Computed values

| Crystal | Symmetry | Functional | Mean Bader basin volume (K) [Å³] | Mean Bader basin volume (Ta) [Å³] | Mean Bader basin volume (As) [Å³] | Mean Bader basin volume (S) [Å³] |
|---|---|---|---|---|---|---|
| K3Ta2AsS11 | Cc, #9 | r2SCAN meta-GGA | 22.2 | 12.0 | 23.1 | 29.0 |